Calculated properties

DFT (r2SCAN) run on Ca3Pb2Ga2SiO12 (100) (I41/acd, #142) (remark: may be polar) finished: surface energy = 1.37 J/m2
DFT (r2SCAN) run on WRu3 (Pm-3m), (111) surface, ending in WRu3 over WRu3 finished: surface energy = 2.62 J/m2
DFT (r2SCAN) run on Fe3GaAl2 (001) (Pmmm, #47) finished: surface energy = 2.15 J/m2
DFT (r2SCAN) run on Zn2SnGeN4 (110) (Pmn21, #31), outermost layer GeN, subsurface ZnN finished: surface energy = 1.61 J/m2
DFT (r2SCAN) run on Cd2SeS (102) (I-42d, #122) finished: surface energy = 0.41 J/m2
AM05 run on YCuSe2 (11-20) (P3m1, #156), 6.1 Å thick film (remark: doubtful: it includes the strain energy of another functional's geometry) finished: surface energy = 0.66 J/m2